DFT results

[DFT (r2SCAN)] WTiMgO6 in P-31c, trigonal: cohesive energy with SOC = 6.23 eV atom⁻¹
[DFT (r2SCAN)] IrKCl2F4 in P42/mcm, tetragonal: cohesive energy with SOC = 3.40 eV atom⁻¹
[DFT (r2SCAN)] Ir6RuNi in P4/mmm, tetragonal: cohesive energy with SOC = 6.14 eV atom⁻¹
[DFT (r2SCAN)] WK2O2F4 in C2/m, monoclinic: cohesive energy with SOC = 4.80 eV atom⁻¹
[DFT (r2SCAN)] HfLa2O5 in Pnma, orthorhombic: cohesive energy with SOC = 7.26 eV atom⁻¹
[DFT (r2SCAN)] K2WO4 in C2/m: cohesive energy with SOC = 5.32 eV atom⁻¹